Calculations on Cs2CaI4 in I4/mmm with PET-MAD-S 1.6 (machine-learned potential) yield a unit cell volume of 725.0 Å³ and a number of atoms in the cell of 14. Calculations on TiW₂ in I4/mmm with DFT (PBEsol) yield a volume of the conventional unit cell of 93.67 Å³, a number of atoms in the cell of 6 and a volume per atom of 15.61 Å³. With r2SCAN+rVV10, we obtain for TaMn₂ Laves phase a volume of the conventional unit cell (12 atoms) of 168.1 Å³. With Stillinger-Weber (force field), we obtain for Hg₂Cd₄Se₅Te in P3m1 a volume of the unit cell of 344.5 Å³ and a number of formula units Z of 1.